[r²SCAN] CaZn7O8 (P3m1, No. 156), neutral calcium vacancy, Ca-rich: formation energy of the unrelaxed defect = 9.26 eV, net magnetic moment change Δμ = 1.9 μ_B
[r²SCAN] YScN2 (110) surface (P4/mmm, No. 123), top layer YScN2, then YScN2, from the bulk band edges: surface ionization energy = 3.38 eV
[r²SCAN] AlSH (P-6m2, No. 187): cell volume per atom = 11.0 Å3/atom
[HSE] Ca2Zn2SeS3 (C2, No. 5): theoretical band gap Eg = 3.28 eV
[r2SCAN+rVV10] C26H46Si2 (P-1, No. 2): stiffness matrix element C24 = -0.2 GPa, stiffness matrix element C25 = -0.6 GPa, stiffness matrix element C26 = -4.3 GPa, stiffness matrix element C34 = 2.3 GPa, stiffness matrix element C35 = 3.0 GPa, stiffness matrix element C36 = -0.7 GPa
[HISS+SOC] cadmium(II) iodide (P-3m1, No. 164): theoretical band gap Eg = 3.26 eV [experiment: CdI2 (phase not stated): band gap 3.48 eV]
[r2SCAN+U shifted to the HSE06 gap] Mn4O(PO4)2 (P21/c): RI at 589 nm (along b) = 1.77, n(589 nm) at 20° from c = 1.77, refractive index at 589 nm for light polarized at 33° to a = 1.78
[r2SCAN+rVV10] W(110)/tetragonal zirconia-type ZrO2(001) interface (remark: this method failed a lab check: a work of adhesion's change between two substrates): work of interfacial separation per unit area = 2.13 J m⁻², work of adhesion Wad (at most 2γ_metal) = 2.13 J m⁻², contact angle (CA) = 117 deg
[r²SCAN] Sc2MgHf (P4/mmm, No. 123): cell volume per atom = 23.4 Å3/atom
[TM] CrAu5 (Cmmm, No. 65), -1.2% [010] uniaxial strain: theoretical band gap Eg = 0.00 eV
[HSE] Zn4TeSe3 (P-43m, No. 215), Se 3d5/2: core-level binding energy referenced to the VBM = 52.78 eV
[r2SCAN+D3(BJ)] TiS2O6 (P-3m1, No. 164): density = 2.877 g/cm³, avg. NN distance rNN = 1.565 angstrom, lattice constant a = 5.135 angstrom, ⟨d⟩ from the Ti site to its 6 NNs = 1.935 angstrom
[r2SCAN shifted to the HSE06 gap] silver orthovanadate (Pmn21, No. 31): refractive index n along [100] at λ = 589 nm = 2.32, RI at 589 nm (along b) = 2.33, refractive index nc at 589 nm = 2.30
[r²SCAN] SrPt2Al2 (P4/nmm, No. 129): cell volume per atom = 19.7 Å3/atom
[r²SCAN] CaZn2N2 (P-3m1, No. 164): K0 = 135 GPa
[r²SCAN] CaNi2Ge2 (I4/mmm, No. 139): superconducting energy gap = 0.057 meV, London length λL = 44 nm, SC coherence length (ξ) = 1400 nm, Sommerfeld constant γ including the electron-phonon factor (1 + λ) = 9.8 mJ/(K² mol of formula units), spin-summed Fermi-level DOS = 0.58 per eV per atom, Drude plasma frequency = 5.3 eV
[r²SCAN] Ce2(CN2)N2 (P-3m1, No. 164): theoretical band gap Eg = 1.22 eV
[r2SCAN+U] Ti3NbV2(PO4)6 (R3, No. 146): G-modulus = 58.1 GPa, modulus of elasticity in tension = 152 GPa, Poisson's coefficient ν = 0.31, density = 3.33 g/cm³, modulus of hydrostatic compression = 133 GPa, universal anisotropy index (5G_V/GR + KV/KR − 6) = 0.07
[r2SCAN+rVV10 shifted to the HSE06 gap] KCuTe (P-6m2, No. 187): theoretical absorption onset relative to the band gap = 0.16 eV, direct absorption onset at α = 10 μm⁻¹ = 2.51 eV, direct optical absorption coefficient α at λ = 589 nm = 5.4 per μm, ideal solar conversion efficiency of a 0.5 micron thick PV cell without phonon-assisted absorption = 24.1 %
[r2SCAN+rVV10] Ca4Te3Se (Cmmm, No. 65): stiffness matrix element C44 = 22.8 GPa, stiffness matrix element C55 = 42.8 GPa, stiffness matrix element C66 = 22.6 GPa
[r2SCAN+U] Pb2InNpBr8 (P2/m): cell volume per atom = 38.2 Å3/atom
[HSE] Mg2TeSe (R3m, No. 160): smallest vertical energy difference, up to 5 eV, between the electron band and the next band near the conduction band edge in HSE06 = 1.81 eV
[TM] Ti2V2CN3 (Cmmm, No. 65), +3.6% [001] uniaxial strain: theoretical band gap Eg = 0.00 eV
[PBEsol+DMFT] MnVSn2Se8 (P-1, No. 2) (remark: not the ground state): largest lasting magnetic moment of any d shell in the paramagnetic regime = 3.269 μ_B, largest unscreened (instantaneous) d-shell local moment = 3.487 μ_B